| crystal | space group | theory | result |
|---|---|---|---|
| TaPtS$_2$Se$_2$ | Cm | rev-vdW-DF2 | unit-cell volume (12 atoms) 247.4 Å³ |
| 2H-MoTe$_2$ | - | r2SCAN+rVV10 | volume of the unit cell 154.8 Å³; number of formula units Z 2 |